Simulation summary

Within Boltzmann equation in r2SCAN, with Sr's mass set to 137.3, Y2SrS4 (Pnma) (temperature: 300, mass of: Sr, mass: 137.3) is found to have a directionally averaged κL at 300 K from the r2SCAN phonon BTE with one element's mass altered of 2.21 W m-1 K-1, a phonon thermal conductivity κph in the highest-κ direction at 300 K, from the Boltzmann equation with r2SCAN and a modified mass for one element of 3.50 W m-1 K-1, a smallest principal component of the lattice thermal conductivity tensor at 300 K from the Boltzmann transport equation with r²SCAN and a modified mass for one element of 1.41 W m-1 K-1, a ratio of κph along the most conductive direction to that along the least conductive at 300 K with one element assigned a different mass (Boltzmann transport, r²SCAN meta-GGA) of 2.49, a κ_lat (avg., isotopically pure, 300 K, r2SCAN-BTE, mass of one element modified) of 2.22 W m-1 K-1 and an average frequency-normalised phonon broadening at 300 K from Boltzmann transport in r2SCAN with a modified mass for one element of 2.18 %.